At the r2SCAN level, GdMo4Na5O16 (space group I41/a, tetragonal) shows a unit cell volume of 1485 Å³ and a number of atoms in the cell of 104. At the r2SCAN+rVV10 level, NaLaGeSe4 (space group P21) shows a unit cell volume (Z = 2) of 380.1 Å³.